Crystal; Space group; Theory; Unit-cell volume [Å³]; Number of formula units Z; Volume per atom [Å³]
GeSi13C14; Pmm2, #25; r2SCAN+rVV10; 291.5; 1; 10.41